DFT results

- Cs2RbBiF6 (Fm-3m), negative charge carriers (e⁻): r2SCAN with spin–orbit coupling (remark: The electrons are so heavy that they may hop rather than move in bands, which the calculation assumes) thermopower at 600 K for a doping level of 1e+18 cm⁻³ -793 μV/K, thermopower at 600 K for a doping level of 1e+19 cm⁻³ -594 μV/K, thermopower at 600 K for a doping level of 1e+20 cm⁻³ -395 μV/K, thermopower at 600 K for a doping level of 1e+21 cm⁻³ -187 μV/K
- ZrIr5P (P4/mmm): r²SCAN electronic density of states near the Fermi level (within about 0.2 eV) 0.435 states/eV per atom
- Y4Ti3GeO14 (R-3m): r2SCAN with spin–orbit coupling magnitude of the valence-band spin splitting 0.00 meV, k-linear spin-splitting coefficient of the valence band 0.00 eV Å, spin splitting of the conduction band 0.00 meV, conduction-band spin-splitting constant α 0.00 eV Å
- LaCr3Ti4O12 (Im-3): r2SCAN+U dip position in the reflection spectrum 470 nm, reflectivity at the bottom of the spectral dip 14 %
- aluminum nitride, H–Hf complex (H(i)–Hf(Al)): HSE06 association energy for Hf(Al)¹⁺ + H(i)¹⁺ ⇌ (Hf(Al)–H(i))²⁺ (positive = bound) -0.39 eV, association energy for Hf(Al)¹⁺ + H(i)¹⁻ ⇌ (Hf(Al)–H(i))⁰ (positive = bound) 1.31 eV, association energy for Hf(Al)⁰ + H(i)¹⁻ ⇌ (Hf(Al)–H(i))¹⁻ (positive = bound) 0.80 eV
- Ruddlesden-Popper Sr2TiO4 (I4/mmm), Ti vacancy: r2SCAN with HSE06 band edges ε(3−/4−) − Ev 1.99 eV, Ec − ε(3−/4−) 1.53 eV
- RbBaSrO6Br (R3m): PBEsol (remark: doubtful) hole eff. mass (directional harmonic avg.) 2.533 m_e
- La3MgN (Cmmm): r2SCAN+rVV10 unsigned quadrupole coupling constant (QCC) of N 0.077 MHz, highest nuclear quadrupole resonance frequency of nitrogen 0.064 MHz
- Fe2Pt4Pd3(100) surface (C2/m), film thickness 8.2 Å: PBEsol magnetic moment 0.96 Bohr magnetons per atom
- Rh3Ga2Al (P4/mmm): r²SCAN compression modulus 212 GPa
- Sn2GeSiAs4 (I-42m): PBEsol (remark: doubtful: it relaxed to a cell whose proportions differ from the given one's by over 8%) min. optical phonon freq. at Γ (imag. as negative) 23.97 1/cm
- La3MnGa3 (C2/m): r²SCAN average Bader charge of La 1.23 e, average Bader charge of Mn 0.05 e, average Bader charge of Ga -1.25 e
- Ti3Sn (Pmmn): PBEsol+SOC electronic density of states near the Fermi level (within about 0.2 eV) 1.111 states/eV per atom
- SrAuZnGa (R3m): PBEsol compression modulus 55 GPa
- β-silicon nitride, H interstitial (H(i)): PBE0 ε(1+/1−) − Ev 3.71 eV
- Ca3Cu4Si2 (C2/m): r²SCAN reflectivity (450 nm) 52 %, reflectivity (550 nm) 58 %, reflectivity (633 nm) 56 %, reflectivity (650 nm) 54 %
- W2AuPd3 (Pmm2), +2.4% strain along [001], no Poisson relaxation: PBEsol min. optical phonon freq. at Γ (imag. as negative) 70.03 1/cm
- bis(thiourea) cadmium thiocyanate (P-1), hole transport: r2SCAN with spin–orbit coupling (remark: The holes are so heavy that they may hop rather than move in bands, which the calculation assumes) thermopower at 900 K for a doping level of 1e+18 cm⁻³ 874 μV/K, thermopower at 900 K for a doping level of 1e+19 cm⁻³ 676 μV/K, thermopower at 900 K for a doping level of 1e+20 cm⁻³ 477 μV/K, thermopower at 900 K for a doping level of 1e+21 cm⁻³ 279 μV/K
- Zn2Ge3O8(110) surface (C2/m), O-terminated, with O and Zn beneath, from the bulk band edges: r²SCAN surface ionization potential (IP) 7.74 eV
- LuAl3C3 (P63/mmc), hole transport: HSE06 with spin–orbit coupling thermopower at 900 K for a doping level of 1e+18 cm⁻³ 159 μV/K, thermopower at 900 K for a doping level of 1e+19 cm⁻³ 349 μV/K, thermopower at 900 K for a doping level of 1e+20 cm⁻³ 178 μV/K, thermopower at 900 K for a doping level of 1e+21 cm⁻³ 80 μV/K
- alpha-DyAl3: r²SCAN superconducting transition temperature for μ* = 0.10 without 4f moments 0.00 K, superconducting transition temperature for μ* = 0.16 without 4f moments 0.00 K
- La2Co2Rh3B4 (Fmmm): r2SCAN with spin–orbit coupling cobalt orbital moment m_orb for S ∥ a 0.004 μ_B, Co orbital moment for magnetization along the c axis 0.006 μ_B
- YRh4Si2 (Pnma): PBEsol electron-phonon resistivity at 300 K 63.0 μΩ cm
- ordered Hf0.5Zr0.5Mn2 (F-43m), +0.5% uniaxial deformation along [110]: AM05 calculated electronic band gap 0.00 eV